DFT results

compound  symmetry  system  method  electron mobility along the highest-mobility axis (full matrix elements) [cm2/V·s]  product of the electron mobility and the 3/2 power of the relative DOS effective mass [cm2/V·s]  electron momentum scattering time [fs]  abs(S) at n_e = 10¹⁸ cm⁻³ (same model) [μV K⁻¹]  acoustic phonon contribution to electron resistivity (to the nearest 5%) [%]  n-type density-of-states effective mass from HSE06 bands [m_e]
BeP2  C2/c  carriers: electrons  PBEsol, with HSE06's band energies  570  710  120  460  20  1.31